Computed values

Tl2PdF3Br in Amm2 by SevenNet-l3i5 (machine-learned potential) => Debye temperature from elastic constants 105.4 K